Simulation summary

Calculations on α-PbGe4O9 with r2SCAN yield an electron density of states mass of 0.81 m_e, an effective density of conduction states at 300 K of 1.8e+19 per cm³, a distance to the next conduction band of 0.49 eV, a hole mass of 8.0 m_e, a hole density of states mass of 11 m_e and an effective density of valence states at 300 K of 8.8e+20 per cm³.
Calculations on RbAuNpTe3 (Cmcm) with r²SCAN+rVV10 yield an electron density of states mass of 7.6 m_e, an effective density of conduction states at 300 K of 5.3e+20 per cm³, a distance to the next conduction band of its spin of 0.00 eV, a hole mass of 1.3 m_e, a hole density of states mass of 3.6 m_e and an effective density of valence states at 300 K of 1.7e+20 per cm³.
With r²SCAN+U, we obtain for BaNiRuO6 (C2) an electron density of states mass of 4.3 m_e, an effective density of conduction states at 300 K of 2.3e+20 per cm³, a distance to the next conduction band of its spin of 0.25 eV, a hole mass of 8.6 m_e, a hole density of states mass of 9.6 m_e and an effective density of valence states at 300 K of 7.5e+20 per cm³.
With r2SCAN, we obtain for Ba4AlNbO8 (Cmmm) an electron density of states mass of 3.3 m_e, an effective density of conduction states at 300 K of 1.5e+20 per cm³, a distance to the next conduction band of 0.13 eV, a hole mass of 1.6 m_e, a hole density of states mass of 3.2 m_e and an effective density of valence states at 300 K of 1.5e+20 per cm³.
With r2SCAN, we obtain for Na8PbO6 (R-3) an electron density of states mass of 0.38 m_e, an effective density of conduction states at 300 K of 5.9e+18 per cm³, a distance to the next conduction band of 3.49 eV, a hole mass of 11 m_e, a hole density of states mass of 22 m_e and an effective density of valence states at 300 K of 2.6e+21 per cm³.
With r2SCAN, we obtain for Ag8TiS6 (Pmn21) an electron density of states mass of 0.35 m_e, an effective density of conduction states at 300 K of 5.1e+18 per cm³, a distance to the next conduction band of 0.41 eV, a hole mass of 2.3 m_e, a hole density of states mass of 6.3 m_e and an effective density of valence states at 300 K of 3.9e+20 per cm³.
Calculations on Na2La(CO3)(PO4) (P21/m) with r2SCAN yield an electron density of states mass of 2.7 m_e, an effective density of conduction states at 300 K of 1.1e+20 per cm³, a distance to the next conduction band of 0.12 eV, a hole mass of 12 m_e, a hole density of states mass of 14 m_e and an effective density of valence states at 300 K of 1.4e+21 per cm³.
Calculations on BaZrWO6 (P-31c) with r2SCAN yield an electron density of states mass of 3.2 m_e, an effective density of conduction states at 300 K of 1.4e+20 per cm³, a distance to the next conduction band of 0.04 eV, a hole mass of 1.4 m_e, a hole density of states mass of 1.3 m_e and an effective density of valence states at 300 K of 3.7e+19 per cm³.
Calculations on KTl4F5 (I4/m) with r2SCAN yield an electron density of states mass of 0.67 m_e, an effective density of conduction states at 300 K of 1.4e+19 per cm³, a distance to the next conduction band of 1.21 eV, a hole mass of 1.4 m_e, a hole density of states mass of 6.5 m_e and an effective density of valence states at 300 K of 4.2e+20 per cm³.
With r2SCAN, we obtain for Mg9Si5 (R32) an electron density of states mass of 1.2 m_e, an effective density of conduction states at 300 K of 3.3e+19 per cm³, a distance to the next conduction band of 0.20 eV, a hole mass of 0.33 m_e, a hole density of states mass of 0.66 m_e and an effective density of valence states at 300 K of 1.4e+19 per cm³.
With r²SCAN+rVV10, we obtain for C11H9N3O4 (P21/m) an electron density of states mass of 9.1 m_e, an effective density of conduction states at 300 K of 6.8e+20 per cm³, a distance to the next conduction band of 0.00 eV, a hole mass of 4.0 m_e, a hole density of states mass of 7.1 m_e and an effective density of valence states at 300 K of 4.7e+20 per cm³.
Calculations on MnInAlF6 (P312) with r²SCAN+U yield an electron density of states mass of 1.4 m_e, an effective density of conduction states at 300 K of 4.3e+19 per cm³, a distance to the next conduction band of its spin of 1.12 eV, a distance to the conduction bottom of the other spin of 0.04 eV, a hole mass of 1.9 m_e and a hole density of states mass of 1.8 m_e.